r2SCAN gives K2GeWO6 (space group Fm-3m) a shallow-donor binding energy in the hydrogenic effective-mass approximation of 45.61 meV, an effective Bohr radius of a hydrogenic donor of 4.4 Å and a static dielectric constant for point-charge screening of 33.3.